Calculated properties

We ran r²SCAN on lithium iodide (LiI) (space group #225) and found that its formation energy is -1.4 eV/atom. Experiment gives it a formation enthalpy of -64.8 kcal/mol (single crystal, 298 K). When Na2MnI2Br2 (space group #65) is calculated with r²SCAN+U+rVV10, the magnetic moment is 0.0 μB/atom. When Sc4O4S3 (space group Amm2) is calculated with r²SCAN, the shear modulus is 50.1 GPa, the Young's modulus is 132 GPa, the Poisson ratio is 0.31, the density is 3.63 g/cm³, the hydrostatic bulk modulus is 117 GPa and the universal anisotropy index is 2.3. We ran r²SCAN on V2MoMnB4 (space group #25) (remark: metallic, and in good metals electrons carry most of the heat) and found that its bulk over shear modulus is 1.23, its longitudinal sound speed is 9.16 km/s, its transverse sound speed is 5.73 km/s, its mean sound speed is 6.31 km/s, its Debye temperature is 895 K and its minimum lattice thermal conductivity is 2.6 W/(m K). We ran r²SCAN on Hf2Ta2AlC3 (space group #194) and found that its mean Bader charge (Hf) is 2.01 e, its mean Bader charge (Ta) is 1.12 e, its mean Bader charge (Al) is -0.14 e and its mean Bader charge (C) is -2.04 e. When gamma-gallium monoselenide is calculated with r²SCAN+D3(BJ) (remark: without LO-TO splitting), the highest zone-center phonon is 313 cm-1. Measurements on it find a highest zone-centre phonon of 307.4 cm⁻¹ (γ, single crystal, 298 K, A1 mode, Raman scattering). We ran r²SCAN+rVV10 on Na2HgTe2 (space group #72) and found that its calculated band gap is 0.8 eV. When CaCu4P2 (space group #136) is calculated with r²SCAN, the electrons per atom (filled shells, Cu 3d) is 9.8, the band centre from the Fermi level (filled shells, Cu 3d) is -3.49 eV, the electrons per atom (filled shells, P 3p) is 4.5 and the band centre from the Fermi level (filled shells, P 3p) is -4.09 eV. We ran r²SCAN+rVV10 on Ca2PtSb2 (space group #12) and found that its formation energy is -1.0 eV/atom. When Ti4CoCu8Al3 (space group #123) is calculated with SevenNet-l3i5 (machine-learned potential), the volume is 14 Å³/atom. We ran r²SCAN on V4Mo3Rh (space group #47) and found that its interband ε2 (3 eV) is 24 and its interband ε2 (5 eV) is 13. When Y3NiIn3Sn2 (space group P-62m) is calculated with r²SCAN, the sizes of spin moments (with spin-orbit coupling, Ni) is 0.36 μB. When a (101) slab of barite-type plumbous sulfate (Pb-terminated, with 2 O beneath, from the bulk band edges) is calculated with r²SCAN, the surface electron affinity is 2.0 eV. When SrAg4As2 (space group #136) is calculated with r²SCAN, the unscreened plasma energy of free electrons is 2.70 eV, the least unscreened plasma energy over polarisations is 2.18 eV, the lowest plasmon is 11.95 eV, the sunlight absorbed by an opaque piece is 55 %, the daylight through a 10 nm film is 22 % and the width of hyperbolic range is 0.05 eV. When LaPd2P (space group #63) is calculated with r²SCAN, the nearest neighbours (Pd–P) is 2.38 Å and the nearest neighbours (La–Pd) is 3.14 Å. When ZnIrF6 (space group #148) is calculated with r²SCAN, the hole mass (in the ab plane) is 8.2 m_e and the hole mass (along c) is 16 m_e.